We ran PET-OMat-S (machine-learned potential) on L12 Mg3Sn and found that its unit cell volume (4 atoms) is 89.94 Å³.
When C5H4F2OS2 [C2/c, #15] is calculated with r2SCAN+D3(BJ)-ATM, the volume of the conventional unit cell is 724.1 Å³ and the number of formula units Z is 4.
When HgZnSSe [P63mc] is calculated with MACE-MPA-0 (machine-learned potential), the conventional cell volume is 203.0 Å³ and the number of atoms in the cell is 8.
We ran PBE+U on Na2V2CrO7 [P-42_1m, #113] and found that its cell volume is 393.4 Å³, its number of formula units Z is 2 and its volume per atom is 16.39 Å³.
When SrPtWO6 [P312, #149] is calculated with DFT-r2SCAN, the cell volume is 127.2 Å³ and the number of atoms in the cell is 9.
When KAs2F7 [Fmm2] is calculated with r2SCAN+rVV10, the unit cell volume is 632.8 Å³ and the number of formula units Z is 4.
We ran PET-OMat-S (machine-learned potential) on Hf2TiNi2 [Immm, #71] and found that its volume of the conventional unit cell (10 atoms) is 166.0 Å³.
When KTlGa2Te3 [P2/m] is calculated with r2SCAN+rVV10, the unit cell volume (Z = 4) is 934.4 Å³ and the volume per atom is 33.37 Å³.
We ran DFT-r2SCAN on Sc2Cr4Co3C3 [C2/c, #15] and found that its cell volume V is 553.9 Å³ and its number of atoms in the cell is 48.
We ran rev-vdW-DF2 on tetragonal BiOBr [P4/nmm] and found that its conventional cell volume is 127.1 Å³ and its number of formula units Z is 2.
We ran DFT (LDA) on CdZn5O6 [P3m1, #156] and found that its unit cell volume is 143.2 Å³ and its number of formula units Z is 1.
We ran DFT-r2SCAN on MgScNO [P4/mmm] and found that its unit cell volume is 42.27 Å³, its number of atoms in the cell is 4 and its volume per atom is 10.57 Å³.
We ran DFT-PBE on ScAlInN3 [Cc, #9] and found that its volume of the conventional unit cell is 325.5 Å³, its number of atoms in the cell is 24 and its volume per atom is 13.56 Å³.
When ZrCl4 [P2/c] is calculated with PET-MAD-S 1.6+D3(BJ) (machine-learned potential), the conventional cell volume is 273.7 Å³, the number of atoms in the cell is 10 and the volume per atom is 27.37 Å³.
When Fe4CoPd [P3m1, #156] is calculated with DFT-r2SCAN, the unit cell volume is 74.46 Å³ and the number of formula units Z is 1.
We ran DFT-PBEsol on RbMoTeO6 [P312] and found that its unit cell volume is 152.0 Å³ and its number of atoms in the cell is 9.
When FeRuZnGe [I4/mmm, #139] is calculated with DFT-PBE, the cell volume V (16 atoms) is 212.5 Å³.
When Al5N3As2 [C2] is calculated with PET-MAD-S 1.6 (machine-learned potential), the cell volume is 286.6 Å³, the number of formula units Z is 2 and the volume per atom is 14.33 Å³.
When Ca2In2Te3 [R-3m] is calculated with DFT-r2SCAN, the conventional cell volume (hexagonal axes) is 685.2 Å³, the number of atoms in the cell is 21 and the volume per atom is 32.63 Å³.
We ran DFT-PBEsol on CaSr4 [R-3m, #166] and found that its unit cell volume (hexagonal axes) is 743.6 Å³, its number of formula units Z is 3 and its volume per atom is 49.57 Å³.
When Ca2LaGaN [P4/mmm] is calculated with DFT-HSE06, the unit cell volume (Z = 1) is 120.5 Å³.
We ran DFT-r2SCAN on Ba2CaAlSi2 [Ibam, #72] and found that its unit cell volume is 717.6 Å³, its number of atoms in the cell is 24 and its volume per atom is 29.90 Å³.
We ran r2SCAN+SOC on Sn4Zn2S3Se3 [P3m1] and found that its volume of the unit cell is 372.7 Å³ and its number of atoms in the cell is 12.
When YZn3GaBi4 [P-3, #147] is calculated with r2SCAN+rVV10, the unit cell volume (72 atoms) is 1852 Å³.
We ran DFT-PBEsol on In3Ga4P4As3 [R3m, #160] and found that its unit cell volume (hexagonal axes) is 985.2 Å³ and its number of atoms in the cell is 42.
We ran PET-OMAD-S (machine-learned potential) on MnP-type PtGe and found that its unit cell volume (Z = 4) is 129.1 Å³.
We ran r2SCAN+rVV10 on CuZnZrTe3 [C2/m] and found that its volume of the unit cell is 643.0 Å³ and its number of atoms in the cell is 24.
When cubic perovskite LaCrO3 is calculated with DFT-PBEsol (remark: not the ground state), the volume of the conventional unit cell (Z = 1) is 56.99 Å³.
When S [P3_221, #154] is calculated with rev-vdW-DF2, the unit cell volume (9 atoms) is 212.7 Å³ and the volume per atom is 23.63 Å³.
We ran DFT-r2SCAN on ordered In0.25Ga0.25Al0.5As0.25P0.25Sb0.5 [P1, #1] and found that its unit cell volume (8 atoms) is 212.5 Å³.
When 15R-ZnS [R3m] is calculated with DFT-PBE, the volume of the conventional unit cell (hexagonal axes) is 616.5 Å³ and the number of formula units Z is 15.
We ran DFT-r2SCAN on YBeAlSi2 [P3m1] and found that its unit cell volume (5 atoms) is 93.85 Å³.